DFT results

La2RhSi2 in C2/m, monoclinic by r2SCAN => distance to the convex hull 39 meV per atom, cohesion energy 5.45 eV atom⁻¹, DOS(E_F) 0.79 per eV per atom, unrenormalised electronic heat capacity coefficient 9.30 mJ/(mol K²), volumetric mass density 6.21 g/cm3
amorphous La56Hf44 oxynitride with 13% N by r2SCAN+rVV10 (remark: a learned potential made the glass) => S_vib(300 K) 2.92 k_B per atom, E_ZPE 56.6 meV per atom
AsPtS4 in C2/m, monoclinic by r2SCAN+rVV10 => heat capacity at constant volume (50 K) 27.0 J/(mol K), heat capacity at constant volume (100 K) 71.4 J/(mol K), heat capacity at constant volume (200 K) 119.4 J/(mol K), heat capacity at constant volume (298 K) 134.4 J/(mol K), heat capacity at constant volume (600 K) 145.8 J/(mol K), heat capacity at constant volume (1000 K) 148.2 J/(mol K)
Ho2S2Te in Immm, orthorhombic by r2SCAN, harmonic, at constant volume => molar heat capacity at constant volume at 298 K (harmonic, r²SCAN) 117.5 J/(mol K)
BaPd in Cmcm by r2SCAN => V(300 K) 31.11 Å3/atom, density at 300 K 6.51 g/cm3, bulk modulus K_0 in the static approximation 33 GPa, bulk modulus of elasticity at 0 K 32 GPa, bulk modulus of elasticity at 300 K 31 GPa, isobaric heat capacity at 300 K 50.6 J/(mol K)
CoCu4Pt2 in Immm, orthorhombic by PBEsol+DMFT => linear specific heat coefficient γ 79.10 mJ/(mol K²)
NiSn2 in Fm-3m, cubic by PBEsol+DMFT (remark: doubtful: the k-mesh, or the interpolation on it, may be too coarse) => linear specific heat coefficient γ 3.252 mJ/(mol K²)
ordered LaPt2As0.5P1.5 in P-4m2, tetragonal by r2SCAN => distance to the convex hull 112 meV per atom, cohesion energy 5.45 eV atom⁻¹, DOS(E_F) 0.25 per eV per atom, unrenormalised electronic heat capacity coefficient 2.95 mJ/(mol K²), volumetric mass density 11.02 g/cm3, DFT+SOC formation energy -1.075 eV atom⁻¹
CaCu2MgSi2 in P-3m1, trigonal by r2SCAN => distance to the convex hull 85 meV per atom, cohesion energy 3.81 eV atom⁻¹, DOS(E_F) 0.32 per eV per atom, unrenormalised electronic heat capacity coefficient 4.56 mJ/(mol K²), volumetric mass density 4.03 g/cm3
HfIn3Sc12 in P4/mmm, tetragonal by r2SCAN => distance to the convex hull 44 meV per atom, cohesion energy 4.11 eV atom⁻¹, DOS(E_F) 0.71 per eV per atom, unrenormalised electronic heat capacity coefficient 26.7 mJ/(mol K²), volumetric mass density 4.71 g/cm3, DFT+SOC formation energy -0.246 eV atom⁻¹
BiCa3Cl3O3 in Pnma, orthorhombic by r2SCAN => S_vib(50 K) 35 J/(mol K), S_vib(100 K) 100 J/(mol K), S_vib(200 K) 212 J/(mol K), S_vib(298 K) 295 J/(mol K), S_vib(600 K) 457 J/(mol K), S_vib(1000 K) 582 J/(mol K)
KRhPu2S4 in Cmcm by r2SCAN => distance to the convex hull 78 meV per atom, cohesion energy 4.74 eV atom⁻¹, DOS(E_F) 0.84 per eV per atom, unrenormalised electronic heat capacity coefficient 15.84 mJ/(mol K²), volumetric mass density 6.70 g/cm3, DFT+SOC formation energy -1.659 eV atom⁻¹